Calculated properties

MACE-MPA-0 (machine-learned potential) predicts that PbSi$_{2}$ (#119) has a unit cell volume of 322.0 Å³ and a number of formula units Z of 4.

r2SCAN+rVV10 predicts that Hg$_{2}$In$_{2}$Sr (#139) has a unit cell volume (10 atoms) of 265.7 Å³.

HSEsol predicts that InAl2AsP2 (Cmc21) has a unit cell volume of 537.8 Å³ and a number of formula units Z of 4.

DFT (r2SCAN) gives LaVSn (P4/nmm) a unit cell volume of 164.2 Å³ and a number of atoms in the cell of 6.

LAK gives LiAg2Al (Fm-3m) a unit cell volume of 266.2 Å³ and a number of formula units Z of 4.

DFT (r2SCAN) gives AlDy$_{2}$O$_{6}$Sc (#14) a unit cell volume (Z = 2) of 223.2 Å³ and a volume per atom of 11.16 Å³.

DFT-PBEsol gives AlCaSi (#63) a unit cell volume of 244.1 Å³ and a number of atoms in the cell of 12.

PET-OMAD-S+D3(BJ) (machine-learned potential) predicts that C$_{7}$H$_{6}$N$_{2}$ (#4) has a unit cell volume (Z = 2) of 268.5 Å³.

r2SCAN+rVV10 predicts that BaGa$_{2}$H$_{2}$ (#164) has a unit cell volume (Z = 1) of 85.90 Å³.

DFT-PBEsol gives Ba$_{2}$Te$_{4}$Ti (#139) a unit cell volume (Z = 2) of 482.4 Å³.

PET-OMat-S (machine-learned potential) predicts that RuTi$_{2}$ (#139) has a unit cell volume (6 atoms) of 91.93 Å³.

DFT (r2SCAN) predicts that α-silver gallate (#166) has a unit cell volume (hexagonal axes, 12 atoms) of 143.6 Å³.

Stillinger-Weber (force field) predicts that Cd2HgZn2S5 (Cm) has a unit cell volume (20 atoms) of 455.3 Å³ and a volume per atom of 22.77 Å³.

DFT-PBE predicts that CGeSi$_{10}$ (#8) has a unit cell volume of 453.6 Å³ and a number of formula units Z of 2.

DFT (r2SCAN) predicts that Cd2Mg3ZnTe6 (P1) has a unit cell volume of 400.0 Å³ and a number of formula units Z of 1.

r2SCAN+rVV10 predicts that As$_{4}$GaInMn$_{3}$ (#111) has a unit cell volume of 206.0 Å³ and a number of atoms in the cell of 9.